DFT results

[r2SCAN meta-GGA] Zr3TaPd12 [P4/mmm, #123]: DOS at the Fermi level (SOC included) = 0.60 per eV per atom
[r2SCAN meta-GGA] SrGaF5 [C2/c]: energy above the hull (EAH) = 34 meV per atom, cohesive energy per atom = 4.77 eV atom⁻¹, theoretical density = 3.86 g/cm3
[r²SCAN+rVV10] film of Ar(111) [Fm-3m] on LaGaO3(110) [Pnma]: work of interfacial separation = 0.173 J m-2, closest atomic contact across the interface = 3.27 Å, interfacial dipole energy = -0.275 eV
[r2SCAN meta-GGA] CaCoIr2Ga4 [R-3m, #166]: DOS at E_F = 0.36 per eV per atom
[r²SCAN+U] Mg2NbMoO6 [R3]: bulk elastic modulus = 180 GPa
[r2SCAN meta-GGA] cubic barium tin oxide: energy above the hull (EAH) = 0.0 meV per atom, cohesive energy per atom = 5.23 eV atom⁻¹, theoretical density = 7.16 g/cm3, ΔH_f (incl. SOC) = -2.458 eV atom⁻¹ [expt.: density = 7.23 g/cm³ (cubic perovskite, calculated from measured lattice constant)]
[r²SCAN shifted to the HSE06 gap] LiPbF3 [R3c, #161]: long-wavelength limit of the optical refractive index n_∞ = 1.79, optical dielectric constant = 3.20, refractive index at a wavelength of 589 nm = 1.82, double refraction at long wavelengths = 0.001, Δn at 589 nm = 0.001, Abbe no. = 38
[r2SCAN meta-GGA] Hf6BAs2 [P-62m, #189]: abs(C_Q) for As = 13.2 MHz, frequency of the uppermost As NQR line = 6.59 MHz
[r²SCAN+rVV10] LiAlTe2 [I-42d]: average volume per atom = 30 Å³/atom
[r2SCAN meta-GGA] TbNi2B2 [C2/c, #15]: hyperbolic bandwidth = 0.00 eV, mean ε2 over 800–2500 nm (interband only, no Drude term) = 33
[HSE06 hybrid DFT] FrGdS2 [R-3m]: calculated direct band gap = 3.09 eV, calculated E_gap with SO coupling = 2.93 eV
[r²SCAN with HSE06 band edges] Ruddlesden-Popper SrLa2Al2O7 [I4/mmm]: p-type pinning energy E_pin(p) − E_VBM = 1.49 eV, n-type doping limit below the CBM = 0.13 eV
[DFT (PBEsol)] RbK2LaBr6 [R3, #146]: softest optical mode frequency at q = 0 (negative if unstable) = 34.42 cm^-1, average electronic part of the relative permittivity = 2.728, orientationally averaged refractive index in the long-wavelength limit = 1.652, double refraction (n_e − n_o) = -0.002
[r²SCAN+D3(BJ)+SOC] Na2Ga2SeTe3 [C2, #5]: average volume per atom = 31 Å³/atom
[r²SCAN+U] BaMn2O4 [P21/m]: m_h* along b = 0.45 m_e, hole mass along the a-axis = 2.1 m_e
[HSE06 hybrid DFT] PdSiSb [P21/c, #14]: calculated E_gap with SO coupling = 0.00 eV
[r2SCAN meta-GGA] Sr3Ni [Pnma]: principal EFG component V_zz at the Ni site = -2.36 ×10²¹ V/m², quadrupole asymmetry parameter for nickel = 0.85, abs(C_Q) for Ni = 9.24 MHz, frequency of the uppermost Ni NQR line = 5.15 MHz
[PET-OMAD-S (machine-learned potential)] Rb6ICl5 [P-62m, #189]: average volume per atom = 37 Å³/atom
[r2SCAN meta-GGA] CuAsTeO6 [P-31c, #163]: phonon band center = 371 cm^-1, Debye temperature θ_D from the average phonon frequency = 711 K, width of the widest forbidden frequency range between phonon bands = 22 cm^-1, zero-point energy (ZPE) = 68.9 meV per atom, specific isochoric heat capacity c_v at T = 298 K = 0.463 J/(g K)
[r²SCAN+rVV10] Na3In5F12 [Im-3, #204]: theoretical density = 4.69 g/cm3, formation energy with respect to competing phases = 224 meV per atom, cohesive energy per atom = 3.78 eV atom⁻¹, N(E_F) = 0.18 per eV per atom
[r2SCAN meta-GGA] Ca2Pd6Ge [P-3m1, #164]: ε′(633 nm) = -1.0, imaginary relative permittivity (2nk) at 633 nm = 18
[HSE06 hybrid DFT] Na2Lu(CO3)2F [C2/c]: calculated direct band gap = 6.86 eV, calculated E_gap with SO coupling = 6.81 eV
[r2SCAN meta-GGA] La6YRh4 [P1]: average Bader volume of La = 26.6 Å³, average Bader volume of Y = 19.7 Å³, average Bader volume of Rh = 31.3 Å³
[r²SCAN+rVV10] ScSeCl [Pmmn, #59]: in-plane effective electron mass m*_e,∥ = 1.3 m_e, m_e* (DOS) = 3.1 m_e, N_C (300 K) = 1.3e+20 cm⁻³, gap to the next-higher conduction band = 0.00 eV, effective hole mass = 0.58 m_e, in-plane effective mass of holes = 0.39 m_e